Calculated properties

1. NO₅SF (space group No. 160): rev-vdW-DF2 unit-cell volume (hexagonal axes, 24 atoms) 343.2 Å³, volume per atom 14.30 Å³
2. Al₂CuAg₃ (space group No. 156): PET-OMat-S (machine-learned potential) cell volume V (Z = 1) 98.21 Å³
3. Ti₅ZrN₆ (space group No. 12): r2SCAN cell volume V 238.8 Å³, number of formula units Z 2
4. MoH (space group No. 131): PBEsol volume of the conventional unit cell 36.97 Å³, number of atoms in the cell 4
5. half-Heusler NiScSb (space group No. 216): r2SCAN unit-cell volume 224.4 Å³, number of atoms in the cell 12, volume per atom 18.70 Å³
6. Zn₄CdSeTe₄ (space group No. 160): LDA unit-cell volume (hexagonal axes) 803.4 Å³, number of atoms in the cell 30
7. LiNaS (space group No. 216): LDA volume of the unit cell (12 atoms) 225.5 Å³
8. GaInP₂ (space group No. 156): SevenNet-l3i5+D3(BJ) (machine-learned potential) conventional cell volume 91.11 Å³, number of formula units Z 1, volume per atom 22.78 Å³
9. PdSnTe₃S (space group No. 8): rev-vdW-DF2 conventional cell volume 316.8 Å³, number of atoms in the cell 12
10. V4Ru4Pt5 (space group I4/m): r2SCAN unit-cell volume (Z = 2) 367.1 Å³, volume per atom 14.12 Å³
11. C13H13FO4 (space group P21): r²SCAN+rVV10 unit cell volume 534.4 Å³, number of atoms in the cell 62
12. AlGaIn₂Se₆ (space group No. 146): PBE+D3 cell volume (hexagonal axes, 30 atoms) 713.4 Å³, volume per atom 23.78 Å³
13. MgSc (space group No. 187): PBE cell volume V (Z = 1) 48.10 Å³, volume per atom 24.05 Å³
14. SnCaSr₂O (space group No. 123): MS1 cell volume V 131.1 Å³, number of atoms in the cell 5
15. InLa₂Si₂ (space group No. 71): LDA unit cell volume 239.4 Å³, number of atoms in the cell 10
16. ZrNb₂GeO₈ (space group No. 121): MACE-MPA-0 (machine-learned potential) conventional cell volume (Z = 2) 262.8 Å³, volume per atom 10.95 Å³